FrNaCuPo2 in I-4m2 was studied in PET-MAD-S 1.6 (machine-learned potential) (remark: doubtful: it relaxed to a cell whose proportions differ from the given one's by over 8%), where its conventional cell volume equals 350.4 Å³, its number of formula units Z equals 2 and its volume per atom equals 35.04 Å³.